r2SCAN+rVV10 run on B2CaH14N2 (Pbcn) finished: energy above the convex hull = 0.0 meV atom⁻¹, cohesion energy = 3.43 eV per atom, density ρ = 1.11 g/cm3
r2SCAN+U run on CuO3Ta (R-3c) finished: decomposition energy (negative if stable) = 47 meV atom⁻¹